Compound  Space group  Functional  Spin part of the magnetisation [T]
CoFe7N2  #225  r2SCAN+SOC  2.23
Co12CaB6  #166  r2SCAN+SOC  0.65
Pt3PdNi2  #123  r2SCAN+SOC  0.48
AlIrNiTa  #119  r2SCAN+SOC  0.21
MnMg2SrN4  #31  r2SCAN+SOC  0.11
Pt4PdCo3  #65  r2SCAN+SOC  0.87
VAsO4  #14  r2SCAN+SOC  0.34
Co4La  #139  r2SCAN+SOC  0.96
CoPdPt  Cmcm  r2SCAN+SOC  0.79
CoSrLi2O4  #121  r2SCAN+SOC  0.62
NbFe4Sn  F-43m  r2SCAN+SOC  1.23
PdIrCo2  #166  r2SCAN+SOC  1.08